Within DFT-r2SCAN, indium oxyhydroxide (InO(OH)) (Pmn2_1, orthorhombic) is found to have a mean phonon frequency (In) of 169 cm-1, a mean phonon frequency (O) of 435 cm-1 and a mean phonon frequency (H) of 1620 cm-1.
Tl2PtC4N4 (P2_1/c, monoclinic) was studied in DFT-r2SCAN, where its mean phonon frequency (Tl) equals 44 cm-1, its mean phonon frequency (Pt) equals 122 cm-1, its mean phonon frequency (C) equals 725 cm-1 and its mean phonon frequency (N) equals 507 cm-1.
GaMnF5 (C2/c, monoclinic) was studied in r2SCAN+U, where its mean phonon frequency (Mn) equals 191 cm-1, its mean phonon frequency (Ga) equals 265 cm-1 and its mean phonon frequency (F) equals 293 cm-1.
CuH10C10P2O2I (C2) was studied in r2SCAN+rVV10, where its mean phonon frequency (Cu) equals 143 cm-1, its mean phonon frequency (H) equals 1652 cm-1, its mean phonon frequency (C) equals 809 cm-1, its mean phonon frequency (P) equals 362 cm-1, its mean phonon frequency (O) equals 466 cm-1 and its mean phonon frequency (I) equals 77 cm-1.
SrTeS3 (Pna2_1, orthorhombic) was studied in r2SCAN+rVV10, where its mean phonon frequency (Sr) equals 96 cm-1, its mean phonon frequency (Te) equals 132 cm-1 and its mean phonon frequency (S) equals 200 cm-1.
Within DFT-r2SCAN, Na2BO3H (Pnma, orthorhombic) is found to have a mean phonon frequency (Na) of 193 cm-1, a mean phonon frequency (H) of 1665 cm-1, a mean phonon frequency (B) of 896 cm-1 and a mean phonon frequency (O) of 461 cm-1.
Within r2SCAN+rVV10, In2ZnSe3S (P1, triclinic) is found to have a mean phonon frequency (Zn) of 143 cm-1, a mean phonon frequency (In) of 126 cm-1, a mean phonon frequency (Se) of 149 cm-1 and a mean phonon frequency (S) of 247 cm-1.
Within DFT-r2SCAN, YPd2O4 (I41/a) is found to have a mean phonon frequency of 347 cm-1, a Debye temperature of the mean phonon frequency of 666 K, a widest phonon gap of 36 cm-1, a zero point energy of 64.6 meV/atom and an isochoric specific heat at 298 K of 0.369 J/(g K).